Computed values

formula	symmetry	functional	remark	result
stillwellite-type LBGO	P31, No. 144	r2SCAN	signs depend on the cell's orientation	r33^el 0.29 pm/V; r11^el -0.32 pm/V; r22^el -0.17 pm/V; r51^el -0.18 pm/V; r41^el 0.00 pm/V; r13^el -0.19 pm/V
zinc(II) sulfide (ZnS)	P63mc, No. 186	r2SCAN	signs depend on the cell's orientation	r33^el -1.56 pm/V; r13^el 0.75 pm/V; r51^el 0.75 pm/V
IGZO (ZnInGaO4)	R3m, No. 160	r2SCAN	signs depend on the cell's orientation	r33^el -0.15 pm/V; r51^el 0.50 pm/V; r13^el 0.50 pm/V; r22^el 0.11 pm/V
Zn2TeSe	I-42d	r²SCAN and r²SCAN+rVV10	signs depend on the cell's orientation	r63^el 2.75 pm/V; r41^el 2.74 pm/V